DFT results

r²SCAN+rVV10 gives Sr5OSe4 [I4] a distance between the nearest strontium and oxygen atoms of 2.43 Å and a distance between the nearest strontium and selenium atoms of 3.01 Å.
DFT (r2SCAN) predicts that Ag14AuSn [Amm2] has a smallest silver–silver separation d_min of 2.88 Å, a distance between the nearest silver and gold atoms of 2.91 Å and a distance between the nearest silver and tin atoms of 2.91 Å.
r²SCAN+rVV10 gives rhombohedral TlPu3Br8 [R-3m] a distance between the nearest plutonium and bromine atoms of 2.95 Å and a distance between the nearest thallium and bromine atoms of 3.28 Å.
DFT (r2SCAN) gives hexagonal Sc2MgN [P63/mmc] a distance between the nearest scandium and nitrogen atoms of 2.22 Å and a smallest magnesium–magnesium separation d_min of 3.22 Å.